DFT results

Q: What does r2SCAN and PBEsol+U give for stannite-type SnFeAg2S4?
A: The high-frequency dielectric constant is 8.89, the ε_ion is 2.07, the refraction index is 2.98, the optical birefringence is 0.001, the R (below Eg) is 0.248 and the electronic polarizability αe is 31.6 Å³ per formula unit.